First-principles data

Mn3Fe4 (I4/mmm, no. 139) / PET-OMat-S (machine-learned potential) / cell volume per atom: 11.2 Å³/atom
CaCu2SiTe3S (Cm, no. 8) / HSE / computed VBM–CBM gap: 1.76 eV
pyrite-type zinc peroxide / r²SCAN / one-dimensional rms displacement of Zn atoms at 298 K: 0.075 Å / one-dimensional rms displacement of O atoms at 298 K: 0.074 Å
Tl2NiCrF6 (I4/mmm, no. 139) / HSE / computed VBM–CBM gap: 2.41 eV